Crystal & Symmetry & Method & Result \\
\hline
Li₂ScSbS₄ & P2/m, monoclinic & MACE-MPA-0+D3(BJ) (machine-learned potential) & unit cell volume (8 atoms) 147.0 Å³ \\
Pd₄Au & C2/m, monoclinic & vdW-DF3-opt1 & volume of the conventional unit cell 153.0 Å³; number of formula units Z 2 \\
CsNO₃-II & - & r2SCAN+rVV10 & cell volume (Z = 9) 756.4 Å³; volume per atom 16.81 Å³ \\
CdInAlSe4 & I-4 & DFT-r2SCAN & unit-cell volume 392.3 Å³; number of formula units Z 2; volume per atom 28.02 Å³ \\
CdZnSnO₄ & Pmc2₁, orthorhombic & CHGNet 0.3.0 (machine-learned potential) & cell volume (14 atoms) 182.3 Å³ \\
CsCuF4 & I4/mcm & r2SCAN+rVV10 & volume of the conventional unit cell 445.9 Å³; number of formula units Z 4; volume per atom 18.58 Å³ \\
SrAg₂O₂ & P-3m1, trigonal & DFT-r2SCAN & cell volume V (5 atoms) 79.21 Å³ \\
NiFe₂Se₃ & Pmmn, orthorhombic & DFT-PBEsol & unit cell volume 216.2 Å³; number of atoms in the cell 12 \\
In₂AsSb & P3m1, trigonal & PET-OMAD-S (machine-learned potential) & cell volume 125.5 Å³; number of atoms in the cell 4; volume per atom 31.38 Å³ \\
InAlSb₂ & P-4m2, tetragonal & PET-MAD-S 1.6+D3(BJ) (machine-learned potential) & unit cell volume 126.4 Å³; number of formula units Z 1; volume per atom 31.61 Å³ \\
Ag3O & R-3c & DFT-r2SCAN & volume of the conventional unit cell (hexagonal axes, Z = 6) 379.0 Å³ \\
Sn₄S₂SeTe & C2/m, monoclinic & DFT-r2SCAN & unit cell volume (16 atoms) 432.5 Å³ \\
ZrNi₂Al₅ & I4/mmm, tetragonal & MACE-MPA-0 (machine-learned potential) & unit cell volume (16 atoms) 235.7 Å³ \\
ScAuOSe & Cmme & MACE-MPA-0 (machine-learned potential) & unit cell volume (Z = 4) 278.2 Å³ \\
Hg₂TeS & Fmmm, orthorhombic & DFT-PBEsol & conventional cell volume 806.0 Å³; number of atoms in the cell 32; volume per atom 25.19 Å³ \\
AuGeN & Pca21 & DFT-r2SCAN & unit-cell volume (Z = 4) 188.4 Å³ \\